{"formula": "Ba2Sr7Ca3", "sg": "P2/m, no. 10", "xc": "r2SCAN meta-GGA", "volume [Å³/atom]": 56.2}
{"formula": "trigonal BiF3", "xc": "r2SCAN shifted to the HSE06 gap+SOC", "onset of direct absorption at 1 per μm [eV]": 5.83, "calculated onset above band gap [eV]": 0.11, "onset of direct absorption at 10 per μm [eV]": 5.83, "direct absorption at 589 nm [per μm]": 0.00, "efficiency of an ideal solar cell 0.5 μm thick by direct absorption [%]": 0.0}